Calculated properties

crystal	symmetry	theory	orbital moments (spins along b, Zn) [μB]	orbital moments (spins along c, Zn) [μB]
orthorhombic RbSrZnF6	Imma	r²SCAN + SOC	0.009	0.011